DFT results

Q: What does r2SCAN + SOC give for n-type carriers in AlInSr2S5 in #36?
A: The peak τ-scaled power factor σS²/τ at 300 K under the constraint abs(S) ≥ 100 μV K⁻¹ is 7.2 ×10¹⁰ W/(m K² s).

Q: What does r2SCAN with HSE06 band edges give for Ge vacancy in Zn2GeSiP4 in I-4 (in the growth that favours it most) (remark: further charges may be stable)?
A: The energy of formation for net charge -4 with the electron chemical potential at the VBM is 9.42 eV.

Task: estimate the r2SCAN result for Co3Zr2Sc in #164.
Answer: bulk modulus K 127 GPa

Task: estimate the r2SCAN+rVV10 result for La4Sb2PN2 in #12.
Answer: orbital-resolved DOS at EF for La 5d (eV⁻¹ per La atom) 0.076, orbital-resolved DOS at EF for La 4f (eV⁻¹ per La atom) 0.046, orbital-resolved DOS at EF for Sb 5s (eV⁻¹ per Sb atom) 0.007, orbital-resolved DOS at EF for Sb 5p (eV⁻¹ per Sb atom) 0.67, orbital-resolved DOS at EF for P 3p (eV⁻¹ per P atom) 0.25 and orbital-resolved DOS at EF for N 2p (eV⁻¹ per N atom) 0.16

Task: estimate the r2SCAN result for PrSi2P6 in #36 (remark: 4f levels left out).
Answer: E_hull 0.0 meV atom⁻¹ and density 3.41 g cm⁻³

Task: estimate the r2SCAN result for the 2H-gold (11-20) surface (5.7 Å film) (remark: doubtful).
Answer: density of states N(E) averaged over approximately EF ± 0.2 eV 0.461 states/eV per atom

Task: estimate the HSE06 result for an As antisite on the Al site in ordered Ga0.875Al0.125As in #216 (remark: further charges may be stable).
Answer: E(+/2+) - E_VBM 0.53 eV, E_CBM - E(+/2+) 0.93 eV, E(0/+) - E_VBM 0.94 eV and E_CBM - E(0/+) 0.52 eV

Q: What does r2SCAN give for IrLiK3O4 in #15?
A: The B/G ratio is 2.47, the longitudinal speed of sound is 3.95 km s⁻¹, the vt is 2.03 km s⁻¹, the Debye sound velocity vD is 2.27 km s⁻¹, the Debye temperature is 266 K and the minimum lattice contribution to the thermal conductivity is 0.69 W/m·K.